Simulation summary

## Ag4Co2NbTa (space group P-4m2)
AM05 results
volume of the unit cell: 118.8 Å³
number of formula units Z: 1

## Ti10Zn8GaGe (space group I4/mmm)
PET-MAD-S 1.6 (machine-learned potential) results
unit cell volume (40 atoms): 609.0 Å³

## Li2Cs2GeCl6 (space group C2/m)
r2SCAN+rVV10 results
unit cell volume: 629.2 Å³
number of formula units Z: 2

## ZrSi2O6 (space group P-31m)
DFT-LDA results
volume of the unit cell (Z = 1): 83.20 Å³